Computed values

| crystal | symmetry | method | result |
|---|---|---|---|
| Cu3B7O13Br | F-43c | r2SCAN shifted to the HSE06 gap | refractive index at long wavelengths 1.83; electronic permittivity 3.36; refractive index at 589 nm 1.88; Abbe number 20; onset of direct absorption at 1 per μm 3.16 eV; calculated onset above band gap 0.02 eV |
| CeCu2LuO2S2 | P4mm | r2SCAN shifted to the HSE06 gap | refractive index at long wavelengths 2.48; electronic permittivity 6.14; refractive index at 589 nm 2.62; birefringence at long wavelengths 0.110; birefringence at 589 nm 0.144; onset of direct absorption at 1 per μm 2.34 eV |
| CaMgSi | Pnma | r2SCAN shifted to the HSE06 gap | refractive index at long wavelengths 3.95; electronic permittivity 15.6; refractive index at 589 nm 5.13; birefringence at long wavelengths 0.202; birefringence at 589 nm 1.005; onset of direct absorption at 1 per μm 1.09 eV |
| C3MnN3Na | R-3 | r2SCAN shifted to the HSE06 gap | refractive index at long wavelengths 1.93; electronic permittivity 3.73; refractive index at 589 nm 2.28; birefringence at long wavelengths 0.244; birefringence at 589 nm 0.645; onset of direct absorption at 1 per μm 2.15 eV |
| C21H16ClNO | P-1 | r2SCAN+rVV10 shifted to the HSE06 gap | refractive index at long wavelengths 1.86; electronic permittivity 3.47; refractive index at 589 nm 1.96; birefringence at long wavelengths 0.332; birefringence at 589 nm 0.453; Abbe number 10 |
| Br2Cl2In2Pb | C2/m | r2SCAN+rVV10 shifted to the HSE06 gap | refractive index at long wavelengths 2.28; electronic permittivity 5.21; refractive index at 589 nm 2.48; birefringence at long wavelengths 0.218; birefringence at 589 nm 0.317; onset of direct absorption at 1 per μm 2.44 eV |
| F6GaSiTl | P3m1 | r2SCAN shifted to the HSE06 gap with spin–orbit coupling | refractive index at long wavelengths 1.67; electronic permittivity 2.79; refractive index at 589 nm 1.70; birefringence at long wavelengths 0.016; birefringence at 589 nm 0.016; Abbe number 32 |
| Hf2MnO9Sr3 | P-3m1 | r2SCAN+U shifted to the HSE06 gap | refractive index at long wavelengths 2.09; electronic permittivity 4.36; refractive index at 589 nm 2.15; birefringence at long wavelengths 0.001; birefringence at 589 nm 0.002; Abbe number 25 |